{"compound": "ScPdZn2", "space_group": "Fm-3m", "method": "r2SCAN meta-GGA", "plasma frequency [eV]": 5.34, "Fermi-surface rms average of vF [×10⁵ m/s]": 6.71, "ρ·λ [×10⁻¹⁶ Ω m²]": 11.8}
{"compound": "RhAuCu2", "space_group": "P4/mmm", "system": "neutral Au monovacancy, supercell size: 32 atoms", "method": "DFT (PBEsol)", "density of states within about 0.4 eV of the Fermi energy [states/eV per atom]": 0.979}